Simulation summary

crystal & symmetry & method & result \\
\hline
InCo₃Mn₂ & Cmmm & r2SCAN meta-GGA & unit cell volume 157.0 Å³; number of atoms in the cell 12 \\
In4GaP4As & Imm2 & PET-OMat-S (machine-learned potential) & unit cell volume (20 atoms) 517.2 Å³ \\